KRbCd$_2$O$_3$ (R$\bar{3}$m)
functional: PBE
cell volume (hexagonal axes, 21 atoms): 627.0 Å³

GeSiC2 (R3m)
functional: PBEsol
unit cell volume (hexagonal axes): 133.1 Å³
number of atoms in the cell: 12
volume per atom: 11.10 Å³

HfTi$_2$V$_6$Mn$_3$ (Immm)
functional: r2SCAN+rVV10
volume of the unit cell (24 atoms): 323.8 Å³

MoTe (P6$_3$/m)
functional: r2SCAN
cell volume V: 349.7 Å³
number of atoms in the cell: 12

HgMg2ZnSeTe3 (Amm2)
functional: r2SCAN
volume of the unit cell: 496.5 Å³
number of atoms in the cell: 16
volume per atom: 31.03 Å³

ScYTa$_2$O$_8$ (C2)
functional: SevenNet-l3i5+D3(BJ) (machine-learned potential)
unit cell volume: 281.8 Å³
number of formula units Z: 2
volume per atom: 11.74 Å³

ScAuIn (P$\bar{6}$2c)
functional: r2SCAN
volume of the unit cell (Z = 6): 366.7 Å³

NaTl$_2$F$_3$ (I4/mmm)
functional: r2SCAN+rVV10
cell volume V (Z = 2): 218.8 Å³
volume per atom: 18.23 Å³

WS$_3$ (P$\bar{4}$2$_1$m)
functional: MACE-MPA-0+D3(BJ) (machine-learned potential)
volume of the unit cell: 418.6 Å³
number of atoms in the cell: 16

LiZrAu$_4$ (F$\bar{4}$3m)
functional: r2SCAN
unit-cell volume (Z = 4): 451.4 Å³

LiCuPtO$_2$ (Cmcm)
functional: r2SCAN
unit cell volume (20 atoms): 203.6 Å³

CoPO$_4$ (Pna2$_1$)
functional: r2SCAN+U
unit cell volume (24 atoms): 352.8 Å³

AgCuSn$_3$ (P3m1)
functional: SevenNet-l3i5 (machine-learned potential)
unit-cell volume: 117.2 Å³
number of atoms in the cell: 5

SnGe2S3 (P-3m1)
functional: PBEsol
unit cell volume: 123.1 Å³
number of atoms in the cell: 6

Ag$_2$HgGeS$_3$Te (Cm)
functional: HSE06
conventional cell volume (Z = 2): 404.4 Å³

GaTiN2 (Pnma)
functional: r2SCAN
cell volume V (Z = 4): 179.2 Å³
volume per atom: 11.20 Å³

WTaPd$_4$ (P4/mmm)
functional: PBEsol
volume of the conventional unit cell (Z = 1): 90.43 Å³
volume per atom: 15.07 Å³

BiGa(BO$_3$)$_2$ (C2)
functional: r2SCAN+rVV10
unit cell volume: 242.4 Å³
number of formula units Z: 2

TaAs (I4$_1$md)
functional: r2SCAN
cell volume V (8 atoms): 138.7 Å³

Li3Al2 (R-3m)
functional: LDA
cell volume (hexagonal axes): 228.0 Å³
number of atoms in the cell: 15

Pd$_4$Cu$_3$Sn$_2$ (C2/m)
functional: PBEsol
volume of the unit cell (Z = 2): 264.7 Å³
volume per atom: 14.71 Å³

rocksalt CsCl
functional: vdW-DF2
cell volume: 334.0 Å³
number of formula units Z: 4
volume per atom: 41.74 Å³

HfNbTi2N2 (Pm)
functional: PET-MAD-S 1.6 (machine-learned potential)
volume of the unit cell: 79.43 Å³
number of atoms in the cell: 6

La3Pd2NiSn3 (P-62m)
functional: SevenNet-0 (machine-learned potential)
conventional cell volume (9 atoms): 212.8 Å³